When the (20-21) surface of 6H-BaTcO3 (P63/mmc) is calculated with r2SCAN (remark: may be polar), the surface energy is 1.35 J/m^2.

When a (210)-oriented surface of AuK (Fm3̄m, #225) is calculated with r2SCAN, the surface energy is 0.22 J/m^2.

We ran HISS+SOC on a (100)-oriented surface of AlZn₂BaGe (I4mm, #107) (11.1 Å slab) (remark: doubtful: it includes the strain energy of another functional's geometry) and found that its surface energy is 0.81 J/m^2.

When the (100) surface of AgCd2AlO4 (I-42m) (7.6 Å film) is calculated with PBEsol, the surface energy is 1.20 J/m^2.

We ran r2SCAN on a (001)-oriented surface of W₄Gd₂O₁₅ (P2₁/c, #14) (O-terminated, with Gd and O beneath) and found that its surface energy is 0.89 J/m^2.

We ran r2SCAN on a (213̄0)-oriented surface of Be₂Pd₃Li₃ (P6̄2m, #189) and found that its surface energy is 1.10 J/m^2.

When a (201̄)-oriented surface of Al₄Zn₂Ca₃ (C2/m, #12) (terminated by half a layer of Ca, with Zn beneath) is calculated with r2SCAN, the surface energy is 0.97 J/m^2.

We ran r2SCAN on a (001)-oriented surface of Be₆Ni₂Si (I4₁/amd, #141) (spin-restricted) and found that its surface energy is 2.16 J/m^2.

We ran HSE06 on a (311)-oriented surface of CaF2-type NiSi₂ (9.8 Å slab) (remark: doubtful: it includes the strain energy of another functional's geometry) and found that its surface energy is 1.39 J/m^2.

We ran r2SCAN on a (321)-oriented surface of Fe₃MnV₄ (Im3̄m, #229) and found that its surface energy is 2.62 J/m^2.

When a (100)-oriented surface of Ti₂GeO₆ (P1̄, #2) is calculated with r2SCAN, the surface energy is 0.83 J/m^2.

When a (102̄)-oriented surface of SbTeS₃ (P2₁/m, #11) is calculated with r2SCAN+rVV10 (remark: perhaps lowered by a distortion), the surface energy is 0.16 J/m^2.

When a (110)-oriented surface of Sn₂Sr₆NF (Fm3̄m, #225) is calculated with r2SCAN, the surface energy is 0.76 J/m^2.

We ran r2SCAN on a (122)-oriented surface of AlCo₂Mn₅ (Pmn2₁, #31) and found that its surface energy is 1.97 J/m^2.

We ran r2SCAN on a (202̄5)-oriented surface of Ru₂B₃ (P6₃/mmc, #194) and found that its surface energy is 2.92 J/m^2.

When the (310) surface of YAl (Pm-3m) is calculated with r2SCAN, the surface energy is 1.34 J/m^2.

When the (112) surface of BaZn2Al2 (I4/mmm) (ending in Zn over BaAl2) is calculated with r2SCAN, the surface energy is 0.76 J/m^2.

We ran r2SCAN+rVV10 on a (011)-oriented surface of PbS (Pnma, #62) and found that its surface energy is 0.28 J/m^2.

When a (101̄2)-oriented surface of Hf₂Sc₃Sb₃ (P6₃/mcm, #193) is calculated with r2SCAN, the surface energy is 1.29 J/m^2.

We ran r2SCAN on a (110)-oriented surface of BaCs₄I₅ (I4/m, #87) and found that its surface energy is 0.12 J/m^2.

We ran r2SCAN on a (201)-oriented surface of ZnCaLi (C2/m, #12) and found that its surface energy is 0.64 J/m^2.

We ran HSE06 on the (11-20) surface of LaYS2 (R-3m) (5.9 Å film) (remark: doubtful: it includes the strain energy of another functional's geometry) and found that its surface energy is 1.03 J/m^2.

When a (112)-oriented surface of Mn₂YGeC (Cmcm, #63) is calculated with r2SCAN, the surface energy is 1.36 J/m^2.

We ran r2SCAN on a (103)-oriented surface of Sc₃SeS₂ (Immm, #71) and found that its surface energy is 0.53 J/m^2.

When a (110)-oriented surface of Al₅Cu₄Rh (P4/m, #83) (4.6 Å slab) is calculated with MACE-MPA-0 (machine-learned potential), the surface energy is 1.41 J/m^2.

We ran HSE06 on a (110)-oriented surface of Al₃CoRhIr (P4mm, #99) (6.2 Å slab) (remark: doubtful: it includes the strain energy of another functional's geometry) and found that its surface energy is 2.16 J/m^2.

When a (112̄0)-oriented surface of ordered Ba₀.₇₅Ca₀.₂₅ (P6̄m2, #187) (4.2 Å slab) is calculated with PBEsol (remark: doubtful: a label or description may not fit the structure that was computed), the surface energy is 0.41 J/m^2.

When a (121)-oriented surface of InPS₄ (I4̄, #82) is calculated with r2SCAN, the surface energy is 0.35 J/m^2.

When a (001)-oriented surface of CuMn₂ (Fmmm, #69) is calculated with r2SCAN, the surface energy is 1.89 J/m^2.

When a (001)-oriented surface of SnCdAg₂SeS₃ (Cm, #8) is calculated with r2SCAN+rVV10, the surface energy is 0.38 J/m^2.

When a (101̄1)-oriented surface of Cu₂Ni₂Ru (R3̄m, #166) (8.8 Å slab) is calculated with LDA (remark: doubtful: it includes the strain energy of another functional's geometry), the surface energy is 2.60 J/m^2.

When a (100)-oriented surface of spinel Cr₂HgO₄ is calculated with r2SCAN+U, the surface energy is 1.29 J/m^2.